compound & space group & system & functional & remark & surface energy γ [J/m2] \\
\hline
NbMgSc3P5 & P6_3mc & (10-17) facet & r2SCAN meta-GGA & - & 1.30 \\
molybdenum monocarbide & Amm2 & (104) facet & r2SCAN meta-GGA & - & 3.51 \\
inverse spinel nickel gallate & Imma & (001) facet, terminated by a half layer of Ga2O4, with Ga beneath & r2SCAN+U & - & 1.55 \\
ordered Sn0.5Ge0.5Te & Cm & (010) facet, 10.7 Å thick & HSE06 hybrid DFT & doubtful: it includes the strain energy of another functional's geometry & 0.25 \\
BaSr3Te2Se2 & R-3m & (11-26) surface & r2SCAN meta-GGA & - & 0.48 \\
Co9Ta2Hf & P-3m1 & (10-11) facet & r2SCAN meta-GGA & - & 2.63 \\
Sn2Zr5C3 & R-3m & (10-11) facet & r2SCAN meta-GGA & - & 1.90 \\
NbFr2SeBr5 & I4mm & (100) facet, 7.6 Å thick & HSE06 hybrid DFT & - & 0.07 \\
IrRu3 & Pmmn & (100) facet, 4.3 Å thick & DFT-LDA & doubtful: it includes the strain energy of another functional's geometry & 3.30 \\
LiAgMgI4 & I-4 & (001) surface & r2SCAN meta-GGA & may be polar & 0.24 \\
AsF5 & R32 & (01-15) surface & r2SCAN+rVV10 & - & 0.06 \\
scheelite lutetium phosphate & - & (001) facet, 8.2 Å thick & HSE06 hybrid DFT & - & 0.73 \\